Simulation summary

* Cu₂ScCrO₄ (copper scandium chromium oxide) (#164): r²SCAN+U rms displacement at 298 K (Cu, c) 0.062 Å, rms displacement at 298 K (Cu, perpendicular to c) 0.129 Å, rms displacement at 298 K (Sc, c) 0.098 Å, rms displacement at 298 K (Sc, perpendicular to c) 0.060 Å, rms displacement at 298 K (Cr, c) 0.064 Å, rms displacement at 298 K (Cr, perpendicular to c) 0.059 Å
* Nd₂CuGe₂O₈ (#8): DFT-r2SCAN elastic constant (C46) -25.2 GPa